DFT results

## BiFe(AsO<sub>4</sub>)<sub>2</sub> (I-4m2)
r²SCAN+U shifted to the HSE06 gap results
n(E ⊥ c) at 589 nm: 2.23
c-axis refractive index at 589 nm: 2.36

## La<sub>2</sub>MgCu<sub>2</sub> (P4/mbm), (100) facet, top layer Cu, then La
DFT (r2SCAN) results
workfunction: 3.3 eV

## Ti<sub>2</sub>VAlN<sub>2</sub> (Imm2)
DFT (PBEsol) results
shear sound speed (polycrystalline): 4.256 km/s
θ<sub>D</sub> from elastic constants: 626.2 K

## Mg8Pt2Cu (Immm)
DFT (r2SCAN) results
formation enthalpy: -0.4 eV per atom

## FeSi-type ZrSb
DFT (r2SCAN) results
electron-phonon coupling parameter λ<sub>ep</sub>: 0.29
percentage of the electron-phonon coupling constant λ from the three lowest branches: 18 %
SC transition temperature (Tc): 0.00 K
anisotropic T<sub>c</sub>: 0.00 K
γ (with electron-phonon mass enhancement): 2.7 mJ/(K² mol of formula units)
spin-summed Fermi-level DOS: 0.44 per eV per atom

## zinc-blende BN(110)/hexagonal MoSe<sub>2</sub>(0001) interface
r²SCAN+rVV10 with HSE06 band edges results
valence-band edge of BN above that of MoSe<sub>2</sub>: -2.66 eV
conduction-band edge of BN above that of MoSe<sub>2</sub>: 1.74 eV

## Mg<sub>2</sub>NiO<sub>3</sub> (P-3m1)
r²SCAN+U results
hole effective density of states (Nv) at 300 K: 1.2e+20 cm^-3
spacing between the uppermost valence band and the next one of like spin: 0.00 eV
absolute energy difference between the majority- and minority-spin VBMs: 0.46 eV

## MnAl2VS5 (Pm)
DFT (r2SCAN) results
net spin moment: 0.0 μ_B/atom

## Hf<sub>4</sub>Nb<sub>4</sub>Mo (I4/mmm), +1.2% uniaxial strain parallel to [100]
PET-OMAD-S (machine-learned potential) results
E<sub>strained</sub> − E<sub>unstrained</sub>: 0.649 meV atom⁻¹
uniaxial stress (tension positive): 0.977 GPa

## HgCd<sub>2</sub>Se<sub>3</sub> (Cc), La<sub>Hg</sub>, at the chemical potential limit most favorable to the defect
r²SCAN+rVV10 with HSE06 band edges results
E<sub>form</sub> at the VBM (q = +1): 0.56 eV
E<sub>form</sub> at the VBM (q = 0): 1.49 eV

## orthorhombic MgGeN2 (Pna21)
DFT (r2SCAN) results
number of electrons in occupied 4s states per Ge atom: 1.0
occupied Ge 4s band centre relative to the VBM: -10.24 eV
number of electrons in occupied 4p states per Ge atom: 1.2
occupied Ge 4p band centre relative to the VBM: -3.80 eV
number of electrons in occupied 2p states per N atom: 4.6
occupied N 2p band centre relative to the VBM: -2.20 eV

## AuSbTeO6 (P-31c)
hybrid DFT (HSE06) results
computed band-gap energy: 0.5 eV

## SrLa<sub>2</sub>F<sub>8</sub> (Cm)
DFT (r2SCAN) results
frequency of the most intense Raman mode: 296 cm-1
percent of the area under the Raman spectrum due to the strongest band: 17
Raman scattering efficiency S of the strongest mode: 12 ×10⁻⁹ per cm per sr
sum of the scattering efficiencies of all Raman lines: 68 ×10⁻⁹ per cm per sr
average ion-clamped dielectric constant: 2.45

## layered double perovskite Cs<sub>4</sub>Bi<sub>2</sub>MnCl<sub>12</sub>
r²SCAN+U+rVV10 results
modulus of rigidity (G): 10.3 GPa
elastic modulus: 26.5 GPa
negative ratio of transverse to axial strain: 0.28
density ρ: 4.01 g/cc
B: 20.3 GPa
A^U: 0.00

## Cu<sub>2</sub>IrMoRe<sub>2</sub>S<sub>8</sub> (I-42m)
DFT (r2SCAN) results
formation enthalpy: -0.6 eV per atom

## Sc3Mn7B2 (R-3m)
DFT (r2SCAN) results
Sc 3d partial density of states at the Fermi level per eV per Sc atom: 0.74
Mn 3d partial density of states at the Fermi level per eV per Mn atom: 0.56
B 2p partial density of states at the Fermi level per eV per B atom: 0.10

## MgV<sub>4</sub>Ru<sub>5</sub> (P4/mmm)
DFT (r2SCAN) results
shortest V–Ru distance: 2.48 Å
shortest Mg–Ru distance: 2.76 Å

## CsDyS<sub>4</sub> (P4/nbm), N<sub>S</sub>
r²SCAN+rVV10 with HSE06 band edges results
remark: further charges may be stable; 4f levels left out
E(0/1-) - E<sub>VBM</sub>: 0.70 eV
E<sub>CBM</sub> - E(0/1-): 1.30 eV

## K<sub>3</sub>Li<sub>2</sub>HgF<sub>9</sub> (P-3m1)
hybrid DFT (HSE06) results
computed band-gap energy: 1.2 eV

## ErRhB<sub>4</sub> (Pbam)
DFT (r2SCAN) results
elastic modulus c<sub>44</sub>: 122 GPa
elastic modulus c<sub>55</sub>: 134 GPa
elastic modulus c<sub>66</sub>: 213 GPa

## CaYPdAu (Amm2)
DFT (r2SCAN) results
Ca 3d partial density of states at the Fermi level per eV per Ca atom: 0.40
Y 4d partial density of states at the Fermi level per eV per Y atom: 0.99
Pd 4d partial density of states at the Fermi level per eV per Pd atom: 0.11
Au 5d partial density of states at the Fermi level per eV per Au atom: 0.045

## CsYPtTe<sub>3</sub> (P2<sub>1</sub>/m)
r²SCAN+rVV10 results
DOS at E<sub>F</sub>: 0.041 per eV per atom

## Fe<sub>5</sub>Ni<sub>3</sub> (Cmmm)
DFT (r2SCAN) results
μ_0M_s: 2.10 T
DOS spin polarization at E<sub>F</sub>: -58 %
experiment: Fe0.625Ni0.375 (alloy): saturation moment per atom = 1.914 μB (2 K, mean moment, mainly fcc)

## Sr<sub>4</sub>YZn<sub>5</sub> (P4/mmm)
DFT (r2SCAN) results
interband ε<sub>2</sub> at 3 eV: 5.8
interband ε<sub>2</sub> at 5 eV: 4.7